orthorhombic C6H7ClIN (Pca2_1) / r²SCAN+rVV10 / Vzz(N) 2.82 ×10²¹ V/m² / (Vxx − Vyy)/Vzz at the N site 0.08 / N quadrupolar coupling magnitude 1.39 MHz / position of the highest-frequency peak in the nitrogen NQR spectrum 1.07 MHz / Vzz(I) 112 ×10²¹ V/m² / (Vxx − Vyy)/Vzz at the I site 0.11
monoclinic Sn3Mg2O8 (C2/m) / r2SCAN / phonon cutoff frequency 714 cm-1 / frequency of the highest longitudinal optical (LO) mode at the Γ point 711 cm-1 / centroid of the phonon DOS 376 cm-1 / Debye temperature from the mean phonon frequency 722 K / widest phononic band gap 0 cm-1 / ZPE 69.9 meV/atom
ScZr3Mn2Al6 (P3m1) / r2SCAN / magnetic moment per atom 0.00 μ_B/atom
Sr2Pt7O18 (P-1) / HSE06 / maximum absolute local magnetic moment on O (atomic-sphere integration) 0.57 μB / maximum absolute local magnetic moment on Pt (atomic-sphere integration) 0.29 μB